DFT results

r2SCAN+rVV10 run on C18H12Br2O2 [P21] finished: electron m* (∥ a) = 1.5 m0, electron m* (∥ b) = 4.9 m0, electron effective mass along c = 24 m0
r2SCAN+U run on YCoW2O8 [P2] finished: electron mass 22° off the [101] direction = 4.5 m0, electron m* (∥ b) = 9.7 m0, electron mass 14° off the [10−1] direction = 11 m0
r2SCAN run on Cs2SrPu2O7 [I4/mmm] finished: m_e* (∥ ab) = 5.7 m0
r2SCAN run on Ca2Sn3O8 [C2/m] finished: electron m* (∥ b) = 0.33 m0, electron m* at 5° relative to the c axis = 0.38 m0, effective mass of conduction electrons along a direction inclined 5° to the reciprocal lattice vector a* = 0.44 m0
r2SCAN run on CsHgAlF6 [Imma] finished: electron m* (∥ a) = 0.61 m0, electron effective mass along c = 0.93 m0, electron m* (∥ b) = 0.98 m0
r2SCAN+U run on SrW2O6 [C2/m] finished: electron m* (∥ a) = 3.4 m0, electron m* (∥ b) = 4.3 m0, electron effective mass perpendicular to the ab plane = 12 m0
r2SCAN+rVV10 run on RbKZrBr6 [P-31c] finished: m_e* (∥ ab) = 16 m0, electron effective mass along c = 13 m0
r2SCAN run on Bi6SeO12 [R-3] finished: m_e* (∥ ab) = 3.9 m0, electron effective mass along c = 0.51 m0
r2SCAN run on SnIrTe [P21] finished: electron effective mass along a direction 5° from [100] = 0.70 m0, electron effective mass at 5° from the normal to the ab plane = 2.0 m0, electron m* (∥ b) = 3.2 m0
r2SCAN+rVV10 run on NaCuUTe3 [Cmcm] finished: electron effective mass along c = 1.6 m0, electron m* (∥ a) = 1.7 m0, electron m* (∥ b) = 8.9 m0
r2SCAN+U run on CsMnGa2(PO4)3·2H2O [C2/c] finished: electron effective mass along a direction 7° from [100] = 0.52 m0, m_e* perpendicular to that axis = 0.45 m0
r2SCAN+rVV10 run on C2H6N2O2 [P21/c] finished: electron mass 12° off the [101] direction = 2.1 m0, electron mass 8° off the [10−1] direction = 2.2 m0, electron m* (∥ b) = 4.1 m0
r2SCAN run on CaMn2As2 [P-3m1] finished: m_e* (∥ ab) = 0.98 m0, electron effective mass along c = 1.1 m0
r2SCAN run on CaCdSnO4 [Imma] finished: electron m* (∥ a) = 0.31 m0, electron effective mass along c = 0.35 m0, electron m* (∥ b) = 0.38 m0
r2SCAN run on La3IO8 [Cmcm] finished: electron effective mass along c = 0.65 m0, electron m* (∥ b) = 1.3 m0, electron m* (∥ a) = 1.8 m0
r2SCAN run on Sr2AgCuSe2F2 [P-4m2] finished: m_e* (∥ ab) = 0.28 m0, electron effective mass along c = 0.41 m0